Computed values

According to r2SCAN+U, MgFeO(PO4) (Cc) has an electron density-of-states effective mass of 40 m_0, an effective density of states at the conduction band edge at 300 K of 6.4e+21 cm^-3, a CB1–CB2 separation within the CBM spin channel of 0.00 eV, an effective mass of a hole (m*h) of 2.5 m_0, a hole DOS effective mass of 7.7 m_0 and an effective density of states for holes at T = 300 K of 5.4e+20 cm^-3.
According to DFT-r2SCAN, ZrCu4Al2 (P21/m, No. 11) has a width of the hyperbolic region of 0.00 eV and an avg. Im ε_inter for λ from 800 to 2500 nm of 44.
According to PBEsol+DMFT, B2 VRu (Pm-3m) has a max. long-lived d moment (PM state) of 0.430 Bohr magnetons, a highest instantaneous on-site magnetic moment of the d electrons of 1.877 Bohr magnetons and an effective mass enhancement of 1.365.
According to r2SCAN+rVV10, AuBiSb (P213) has a formation energy of 0.0 eV atom⁻¹.
According to DFT-PBEsol, In2MnSnS4 (I-42m, No. 121) has a total magnetic moment per atom of 0.0 μB/atom.
At the DFT-r2SCAN level, EuZnSbF (P4/nmm, No. 129) shows an EFG Vzz (F) of -0.53 ×10²¹ V/m² and a quadrupole asymmetry parameter for fluorine of 0.03.
According to r2SCAN+rVV10 and r2SCAN, Ba6Te5S (C2/m, No. 12) has a vibrational frequency with the highest IR intensity of 111 cm^-1, an integrated intensity of the strongest infrared absorption band of 304 km/mol, a total infrared intensity of 2222 km/mol and a highest LO frequency of the IR-active modes of 175 cm^-1.
At the r2SCAN+U and HSE06 level, Y2CrVO8 (F222, No. 22) shows a vibrational frequency with the highest IR intensity of 754 cm^-1, an integrated intensity of the strongest infrared absorption band of 2475 km/mol, a total infrared intensity of 11860 km/mol and a highest LO frequency of the IR-active modes of 963 cm^-1.